Computed values

Q: What does r2SCAN + spin-orbit coupling give for positive charge carriers (holes) in tetragonal GaTaO4 (gallium orthotantalate) (space group I4_1md, #109)?
A: The Seebeck coefficient at 300 K and a carrier concentration of 1e+18 cm⁻³ is 577 uV/K, the Seebeck coefficient at 300 K and a carrier concentration of 1e+19 cm⁻³ is 379 uV/K, the Seebeck coefficient at 300 K and a carrier concentration of 1e+20 cm⁻³ is 190 uV/K and the Seebeck coefficient at 300 K and a carrier concentration of 1e+21 cm⁻³ is 56 uV/K.

Q: What does HSE06 + spin-orbit coupling give for positive charge carriers (holes) in monoclinic BiInS2 (bismuth indium sulfide) (space group C2/m, #12)?
A: The Seebeck coefficient at 300 K and a carrier concentration of 1e+18 cm⁻³ is 15 uV/K, the Seebeck coefficient at 300 K and a carrier concentration of 1e+19 cm⁻³ is 15 uV/K, the Seebeck coefficient at 300 K and a carrier concentration of 1e+20 cm⁻³ is 17 uV/K and the Seebeck coefficient at 300 K and a carrier concentration of 1e+21 cm⁻³ is 8 uV/K.

Task: estimate the r2SCAN + spin-orbit coupling result for electrons in the conduction band of rhombohedral ordered Hg0.8Zn0.2Te (space group R3m, #160) (remark: The undoped crystal's own electrons and holes change the coefficient by 10 μV/K or more up to 10¹⁸ per cm³ at 300 K, up to 10¹⁹ at 600 K and up to 10¹⁹ at 900 K, and the second set's often at heavier doping and lower temperature too. Those values hang on the overlap, and on giving electrons and holes the same relaxation time. r2SCAN can close a real gap).
Answer: Seebeck coefficient at 300 K and a carrier concentration of 1e+18 cm⁻³ -79 uV/K and Seebeck coefficient at 300 K and a carrier concentration of 1e+19 cm⁻³ -55 uV/K

Task: estimate the HSE06 + spin-orbit coupling result for electrons in CuAu-ordered GaAlAs2 (space group P-4m2).
Answer: Seebeck coefficient at 300 K and a carrier concentration of 1e+18 cm⁻³ -342 uV/K, Seebeck coefficient at 300 K and a carrier concentration of 1e+19 cm⁻³ -166 uV/K, Seebeck coefficient at 300 K and a carrier concentration of 1e+20 cm⁻³ -69 uV/K and Seebeck coefficient at 300 K and a carrier concentration of 1e+21 cm⁻³ -38 uV/K

Q: What does r2SCAN + spin-orbit coupling give for electrons in the conduction band of rhombohedral Sr3Bi2 (tristrontium dibismuthide) (space group R-3, #148) (remark: The undoped crystal's own electrons and holes change the coefficient by 10 μV/K or more up to 10¹⁸ per cm³ at 300 K, up to 10¹⁹ at 600 K and up to 10²⁰ at 900 K, and the second set's often at heavier doping and lower temperature too. Those values, of which some even have their sign reversed, hang on the gap, and on giving electrons and holes the same relaxation time. r2SCAN usually makes a gap too narrow. HSE06 gives these bands a gap of 0.25 eV)?
A: The Seebeck coefficient at 300 K and a carrier concentration of 1e+18 cm⁻³ is -281 uV/K, the Seebeck coefficient at 300 K and a carrier concentration of 1e+19 cm⁻³ is -160 uV/K, the Seebeck coefficient at 300 K and a carrier concentration of 1e+20 cm⁻³ is -59 uV/K and the Seebeck coefficient at 300 K and a carrier concentration of 1e+21 cm⁻³ is -38 uV/K.

Task: estimate the HSE06 + spin-orbit coupling result for electrons in the conduction band of β-lanthanum disulphide.
Answer: Seebeck coefficient at 300 K and a carrier concentration of 1e+18 cm⁻³ -374 uV/K, Seebeck coefficient at 300 K and a carrier concentration of 1e+19 cm⁻³ -187 uV/K and Seebeck coefficient at 300 K and a carrier concentration of 1e+20 cm⁻³ -54 uV/K

Task: estimate the r2SCAN + spin-orbit coupling result for electrons in the conduction band of orthorhombic LiTaO3 (lithium metatantalate) (space group Cmcm, #63).
Answer: Seebeck coefficient at 300 K and a carrier concentration of 1e+18 cm⁻³ -478 uV/K, Seebeck coefficient at 300 K and a carrier concentration of 1e+19 cm⁻³ -284 uV/K, Seebeck coefficient at 300 K and a carrier concentration of 1e+20 cm⁻³ -125 uV/K and Seebeck coefficient at 300 K and a carrier concentration of 1e+21 cm⁻³ -33 uV/K

Q: What does HSE06 + spin-orbit coupling give for positive charge carriers (holes) in rhombohedral ScCl3 (scandium trichloride) (space group R-3, #148)?
A: The Seebeck coefficient at 300 K and a carrier concentration of 1e+18 cm⁻³ is 616 uV/K, the Seebeck coefficient at 300 K and a carrier concentration of 1e+19 cm⁻³ is 418 uV/K, the Seebeck coefficient at 300 K and a carrier concentration of 1e+20 cm⁻³ is 224 uV/K and the Seebeck coefficient at 300 K and a carrier concentration of 1e+21 cm⁻³ is 70 uV/K.

Q: What does r2SCAN + spin-orbit coupling give for electrons in Bi3AsTe6 (space group R3m) (remark: The undoped crystal's own electrons and holes change the coefficient by 10 μV/K or more up to 10¹⁹ per cm³ at 300 K, up to 10¹⁹ at 600 K and up to 10²⁰ at 900 K, and the second set's often at heavier doping and lower temperature too. Those values, of which some even have their sign reversed, hang on the gap, and on giving electrons and holes the same relaxation time. r2SCAN usually makes a gap too narrow. HSE06 gives these bands a gap of 0.07 eV)?
A: The Seebeck coefficient at 300 K and a carrier concentration of 1e+18 cm⁻³ is 12 uV/K, the Seebeck coefficient at 300 K and a carrier concentration of 1e+19 cm⁻³ is -131 uV/K and the Seebeck coefficient at 300 K and a carrier concentration of 1e+20 cm⁻³ is -63 uV/K.

Task: estimate the HSE06 + spin-orbit coupling result for holes in Sr(ClO4)2·4H2O (space group P-1) (remark: The holes are so heavy that they may hop rather than move in bands, which the calculation assumes).
Answer: Seebeck coefficient at 300 K and a carrier concentration of 1e+18 cm⁻³ 792 uV/K, Seebeck coefficient at 300 K and a carrier concentration of 1e+19 cm⁻³ 594 uV/K, Seebeck coefficient at 300 K and a carrier concentration of 1e+20 cm⁻³ 396 uV/K and Seebeck coefficient at 300 K and a carrier concentration of 1e+21 cm⁻³ 201 uV/K

Task: estimate the r2SCAN + spin-orbit coupling result for holes in In4Se3 (space group Pnnm) (remark: The undoped crystal's own electrons and holes change the coefficient by 10 μV/K or more up to 10¹⁸ per cm³ at 600 K and up to 10¹⁹ at 900 K, and the second set's often at heavier doping and lower temperature too. Those values, of which some even have their sign reversed, hang on the gap, and on giving electrons and holes the same relaxation time. r2SCAN usually makes a gap too narrow. HSE06 gives these bands a gap of 0.59 eV).
Answer: Seebeck coefficient at 300 K and a carrier concentration of 1e+18 cm⁻³ 374 uV/K, Seebeck coefficient at 300 K and a carrier concentration of 1e+19 cm⁻³ 179 uV/K and Seebeck coefficient at 300 K and a carrier concentration of 1e+20 cm⁻³ 44 uV/K

Task: estimate the HSE06 + spin-orbit coupling result for positive charge carriers (holes) in monoclinic AgCuGa2Te2Se2 (space group C2, #5).
Answer: Seebeck coefficient at 300 K and a carrier concentration of 1e+18 cm⁻³ 400 uV/K, Seebeck coefficient at 300 K and a carrier concentration of 1e+19 cm⁻³ 222 uV/K, Seebeck coefficient at 300 K and a carrier concentration of 1e+20 cm⁻³ 102 uV/K and Seebeck coefficient at 300 K and a carrier concentration of 1e+21 cm⁻³ 46 uV/K

Q: What does r2SCAN + spin-orbit coupling give for positive charge carriers (holes) in monoclinic AsTeSe (space group C2/m, #12) (remark: The undoped crystal's own electrons and holes change the coefficient by 10 μV/K or more up to 10¹⁹ per cm³ at 600 K and up to 10¹⁹ at 900 K, and the second set's often at heavier doping and lower temperature too. Those values hang on the gap, and on giving electrons and holes the same relaxation time. r2SCAN usually makes a gap too narrow. HSE06 gives these bands a gap of 0.43 eV)?
A: The Seebeck coefficient at 300 K and a carrier concentration of 1e+18 cm⁻³ is 272 uV/K, the Seebeck coefficient at 300 K and a carrier concentration of 1e+19 cm⁻³ is 144 uV/K, the Seebeck coefficient at 300 K and a carrier concentration of 1e+20 cm⁻³ is 123 uV/K and the Seebeck coefficient at 300 K and a carrier concentration of 1e+21 cm⁻³ is 26 uV/K.

Task: estimate the r2SCAN + spin-orbit coupling result for electrons in HfW2O8 (space group P-3m1).
Answer: Seebeck coefficient at 300 K and a carrier concentration of 1e+18 cm⁻³ -510 uV/K, Seebeck coefficient at 300 K and a carrier concentration of 1e+19 cm⁻³ -314 uV/K, Seebeck coefficient at 300 K and a carrier concentration of 1e+20 cm⁻³ -142 uV/K and Seebeck coefficient at 300 K and a carrier concentration of 1e+21 cm⁻³ -46 uV/K

Task: estimate the HSE06 + spin-orbit coupling result for positive charge carriers (holes) in tetragonal ZrGeO4 (zirconium orthogermanate) (space group I4_1/amd, #141).
Answer: Seebeck coefficient at 300 K and a carrier concentration of 1e+18 cm⁻³ 722 uV/K, Seebeck coefficient at 300 K and a carrier concentration of 1e+19 cm⁻³ 524 uV/K, Seebeck coefficient at 300 K and a carrier concentration of 1e+20 cm⁻³ 330 uV/K and Seebeck coefficient at 300 K and a carrier concentration of 1e+21 cm⁻³ 152 uV/K

Q: What does HSE06 + spin-orbit coupling give for electrons in PtTiO4 (space group I41md)?
A: The Seebeck coefficient at 300 K and a carrier concentration of 1e+18 cm⁻³ is -552 uV/K, the Seebeck coefficient at 300 K and a carrier concentration of 1e+19 cm⁻³ is -356 uV/K, the Seebeck coefficient at 300 K and a carrier concentration of 1e+20 cm⁻³ is -172 uV/K and the Seebeck coefficient at 300 K and a carrier concentration of 1e+21 cm⁻³ is -49 uV/K.

Task: estimate the r2SCAN + spin-orbit coupling result for holes in Y2ZrO5 (space group Pnma).
Answer: Seebeck coefficient at 300 K and a carrier concentration of 1e+18 cm⁻³ 545 uV/K, Seebeck coefficient at 300 K and a carrier concentration of 1e+19 cm⁻³ 350 uV/K, Seebeck coefficient at 300 K and a carrier concentration of 1e+20 cm⁻³ 182 uV/K and Seebeck coefficient at 300 K and a carrier concentration of 1e+21 cm⁻³ 87 uV/K

Task: estimate the HSE06 + spin-orbit coupling result for electrons in the conduction band of cubic ScH3 (scandium(III) hydride) (space group Fm-3m, #225).
Answer: Seebeck coefficient at 300 K and a carrier concentration of 1e+18 cm⁻³ -8 uV/K, Seebeck coefficient at 300 K and a carrier concentration of 1e+19 cm⁻³ -8 uV/K, Seebeck coefficient at 300 K and a carrier concentration of 1e+20 cm⁻³ -8 uV/K and Seebeck coefficient at 300 K and a carrier concentration of 1e+21 cm⁻³ -11 uV/K

Task: estimate the HSE06 + spin-orbit coupling result for electrons in the conduction band of monoclinic YSb3S6 (space group P2_1/m, #11).
Answer: Seebeck coefficient at 300 K and a carrier concentration of 1e+18 cm⁻³ -486 uV/K, Seebeck coefficient at 300 K and a carrier concentration of 1e+19 cm⁻³ -289 uV/K, Seebeck coefficient at 300 K and a carrier concentration of 1e+20 cm⁻³ -101 uV/K and Seebeck coefficient at 300 K and a carrier concentration of 1e+21 cm⁻³ -19 uV/K

Q: What does r2SCAN + spin-orbit coupling give for electrons in the conduction band of rhombohedral BaSr3Ca2Mo2O12 (space group R3m, #160)?
A: The Seebeck coefficient at 300 K and a carrier concentration of 1e+18 cm⁻³ is -620 uV/K, the Seebeck coefficient at 300 K and a carrier concentration of 1e+19 cm⁻³ is -422 uV/K, the Seebeck coefficient at 300 K and a carrier concentration of 1e+20 cm⁻³ is -232 uV/K and the Seebeck coefficient at 300 K and a carrier concentration of 1e+21 cm⁻³ is -86 uV/K.

Q: What does r2SCAN + spin-orbit coupling give for electrons in the conduction band of monoclinic Cu2ZnSnTe3Se (space group Cm, #8) (remark: The undoped crystal's own electrons and holes change the coefficient by 10 μV/K or more up to 10¹⁹ per cm³ at 300 K, up to 10²⁰ at 600 K and up to 10²⁰ at 900 K, and the second set's often at heavier doping and lower temperature too. Those values, of which some even have their sign reversed, hang on the overlap, and on giving electrons and holes the same relaxation time. r2SCAN can close a real gap. HSE06 gives these bands a gap of 0.27 eV)?
A: The Seebeck coefficient at 300 K and a carrier concentration of 1e+18 cm⁻³ is 4 uV/K, the Seebeck coefficient at 300 K and a carrier concentration of 1e+19 cm⁻³ is -4 uV/K, the Seebeck coefficient at 300 K and a carrier concentration of 1e+20 cm⁻³ is -52 uV/K and the Seebeck coefficient at 300 K and a carrier concentration of 1e+21 cm⁻³ is -24 uV/K.

Q: What does r2SCAN + spin-orbit coupling give for electrons in Li4Pt3Si (space group R32) (remark: The undoped crystal's own electrons and holes change the coefficient by 10 μV/K or more up to 10²¹ per cm³ at 300 K, up to 10²¹ at 600 K and up to 10²¹ at 900 K, and the second set's often at heavier doping and lower temperature too. Those values, of which some even have their sign reversed, hang on the overlap, and on giving electrons and holes the same relaxation time. HSE06 gives these bands no gap)?
A: The Seebeck coefficient at 300 K and a carrier concentration of 1e+18 cm⁻³ is 0 uV/K, the Seebeck coefficient at 300 K and a carrier concentration of 1e+19 cm⁻³ is 0 uV/K, the Seebeck coefficient at 300 K and a carrier concentration of 1e+20 cm⁻³ is 0 uV/K and the Seebeck coefficient at 300 K and a carrier concentration of 1e+21 cm⁻³ is 0 uV/K.

Q: What does r2SCAN + spin-orbit coupling give for positive charge carriers (holes) in 10H-zinc monosulfide (space group P6_3mc, #186)?
A: The Seebeck coefficient at 300 K and a carrier concentration of 1e+18 cm⁻³ is 551 uV/K, the Seebeck coefficient at 300 K and a carrier concentration of 1e+19 cm⁻³ is 356 uV/K and the Seebeck coefficient at 300 K and a carrier concentration of 1e+20 cm⁻³ is 183 uV/K.

Q: What does HSE06 + spin-orbit coupling give for holes in La2Cu2O2SeS (space group P4mm)?
A: The Seebeck coefficient at 300 K and a carrier concentration of 1e+18 cm⁻³ is 514 uV/K, the Seebeck coefficient at 300 K and a carrier concentration of 1e+19 cm⁻³ is 322 uV/K, the Seebeck coefficient at 300 K and a carrier concentration of 1e+20 cm⁻³ is 164 uV/K and the Seebeck coefficient at 300 K and a carrier concentration of 1e+21 cm⁻³ is 59 uV/K.

Q: What does r2SCAN + spin-orbit coupling give for positive charge carriers (holes) in monoclinic Hg(IO3)2 (mercury diiodate) (space group P2_1, #4)?
A: The Seebeck coefficient at 300 K and a carrier concentration of 1e+18 cm⁻³ is 594 uV/K, the Seebeck coefficient at 300 K and a carrier concentration of 1e+19 cm⁻³ is 396 uV/K, the Seebeck coefficient at 300 K and a carrier concentration of 1e+20 cm⁻³ is 205 uV/K and the Seebeck coefficient at 300 K and a carrier concentration of 1e+21 cm⁻³ is 55 uV/K.

Q: What does r2SCAN + spin-orbit coupling give for holes in Na2Al(OH)4Cl (space group P4/nmm)?
A: The Seebeck coefficient at 300 K and a carrier concentration of 1e+18 cm⁻³ is 702 uV/K, the Seebeck coefficient at 300 K and a carrier concentration of 1e+19 cm⁻³ is 504 uV/K, the Seebeck coefficient at 300 K and a carrier concentration of 1e+20 cm⁻³ is 307 uV/K and the Seebeck coefficient at 300 K and a carrier concentration of 1e+21 cm⁻³ is 123 uV/K.

Q: What does HSE06 + spin-orbit coupling give for electrons in the conduction band of pyrochlore-type Pd2In2O7?
A: The Seebeck coefficient at 300 K and a carrier concentration of 1e+18 cm⁻³ is -732 uV/K, the Seebeck coefficient at 300 K and a carrier concentration of 1e+19 cm⁻³ is -534 uV/K, the Seebeck coefficient at 300 K and a carrier concentration of 1e+20 cm⁻³ is -338 uV/K and the Seebeck coefficient at 300 K and a carrier concentration of 1e+21 cm⁻³ is -166 uV/K.

Task: estimate the HSE06 + spin-orbit coupling result for positive charge carriers (holes) in tetragonal Ba2Ca2P2Se (space group I4/mmm, #139).
Answer: Seebeck coefficient at 300 K and a carrier concentration of 1e+18 cm⁻³ 543 uV/K, Seebeck coefficient at 300 K and a carrier concentration of 1e+19 cm⁻³ 344 uV/K, Seebeck coefficient at 300 K and a carrier concentration of 1e+20 cm⁻³ 148 uV/K and Seebeck coefficient at 300 K and a carrier concentration of 1e+21 cm⁻³ 38 uV/K

Task: estimate the r2SCAN + spin-orbit coupling result for holes in Ba2CaWN4 (space group Fddd).
Answer: Seebeck coefficient at 300 K and a carrier concentration of 1e+18 cm⁻³ 602 uV/K, Seebeck coefficient at 300 K and a carrier concentration of 1e+19 cm⁻³ 405 uV/K, Seebeck coefficient at 300 K and a carrier concentration of 1e+20 cm⁻³ 216 uV/K and Seebeck coefficient at 300 K and a carrier concentration of 1e+21 cm⁻³ 66 uV/K

Task: estimate the r2SCAN + spin-orbit coupling result for positive charge carriers (holes) in monoclinic Ca6TeSe5 (space group C2/m, #12).
Answer: Seebeck coefficient at 300 K and a carrier concentration of 1e+18 cm⁻³ 479 uV/K, Seebeck coefficient at 300 K and a carrier concentration of 1e+19 cm⁻³ 285 uV/K, Seebeck coefficient at 300 K and a carrier concentration of 1e+20 cm⁻³ 117 uV/K and Seebeck coefficient at 300 K and a carrier concentration of 1e+21 cm⁻³ 31 uV/K

Task: estimate the r2SCAN + spin-orbit coupling result for electrons in the conduction band of rhombohedral Cu3NbTe3S (space group R3m, #160) (remark: The undoped crystal's own electrons and holes change the coefficient by 10 μV/K or more up to 10¹⁸ per cm³ at 900 K, and the second set's often at heavier doping and lower temperature too. Those values hang on the gap, and on giving electrons and holes the same relaxation time. r2SCAN usually makes a gap too narrow. HSE06 gives these bands a gap of 1.39 eV).
Answer: Seebeck coefficient at 300 K and a carrier concentration of 1e+18 cm⁻³ -605 uV/K, Seebeck coefficient at 300 K and a carrier concentration of 1e+19 cm⁻³ -407 uV/K, Seebeck coefficient at 300 K and a carrier concentration of 1e+20 cm⁻³ -216 uV/K and Seebeck coefficient at 300 K and a carrier concentration of 1e+21 cm⁻³ -67 uV/K

Q: What does r2SCAN + spin-orbit coupling give for electrons in the conduction band of tetragonal La2GeWO8 (space group I-4, #82)?
A: The Seebeck coefficient at 300 K and a carrier concentration of 1e+18 cm⁻³ is -672 uV/K, the Seebeck coefficient at 300 K and a carrier concentration of 1e+19 cm⁻³ is -473 uV/K, the Seebeck coefficient at 300 K and a carrier concentration of 1e+20 cm⁻³ is -275 uV/K and the Seebeck coefficient at 300 K and a carrier concentration of 1e+21 cm⁻³ is -86 uV/K.